{"compound": "Mo2Si3C5", "space_group": "Imm2", "system": "(010) surface, 7.6 Å film", "method": "HSE12s", "density of states within about 0.2 eV of the Fermi level [states/eV per atom]": 0.136}
{"compound": "ZrIr2SSe5", "space_group": "Cm", "system": "at 1.5 GPa", "method": "SCAN", "density of states within about 0.2 eV of the Fermi level [states/eV per atom]": 0.470}
{"compound": "HfPd8", "space_group": "I4/mmm", "method": "vdW-DF-C09", "density of states within about 0.2 eV of the Fermi level [states/eV per atom]": 0.911}
{"compound": "VPd3", "space_group": "Pm-3m", "method": "DFT (r2SCAN)", "remark": "doubtful", "density of states within about 0.2 eV of the Fermi level [states/eV per atom]": 0.940, "spin polarisation near the Fermi level [%]": 69.43}
{"compound": "Mg4ZrAg", "space_group": "P4/mmm", "method": "DFT (LDA)", "density of states within about 0.2 eV of the Fermi level [states/eV per atom]": 0.531}
{"compound": "Rh8Cu", "space_group": "I4/mmm", "system": "(110) face, 16.9 Å film", "method": "DFT-PBEsol", "density of states within about 0.2 eV of the Fermi level [states/eV per atom]": 1.698}
{"compound": "VMnGaC", "space_group": "P-3m1", "method": "DFT (r2SCAN)", "density of states within about 0.2 eV of the Fermi level [states/eV per atom]": 0.458, "spin polarisation near the Fermi level [%]": -31.55, "largest spin moment on one atom [μB]": 2.522}
{"compound": "CoGe2", "space_group": "P42/mnm", "method": "DFT (r2SCAN)", "density of states within about 0.2 eV of the Fermi level [states/eV per atom]": 0.438, "shear modulus (Hill average) [GPa]": 56.06, "Young's modulus (Hill average) [GPa]": 145.6, "energy relative to the I4/mcm structure [meV/atom]": 6.88, "Poisson's ratio (Hill average)": 0.298}